crystal, symmetry, method, "calculated electron polaron level relative to the valence band maximum, with any spin-orbit correction to Eg [eV]"
TaO(AsO4), Pnma, "derived from HSE06, and from the study of self-trapping (r2SCAN, with the carrier's self-interaction removed), with any spin-orbit correction", 3.73